| crystal | space group | method | absorption cross section per unit volume of a small sphere in water from 400 to 700 nm [μm²/μm³] | absorption cross section per unit volume of a small sphere in water from 700 to 1350 nm [μm²/μm³] |
|---|---|---|---|---|
| In2Ca4O | #141 | DFT-r2SCAN | 17 | 3.7 |
| GaZn7Ag4 | #164 | DFT-r2SCAN | 7.9 | 1.6 |
| RhRu3Hf4 | #47 | DFT-r2SCAN | 12 | 6.1 |
| Rh2Mg5 | #194 | DFT-r2SCAN | 21 | 4.9 |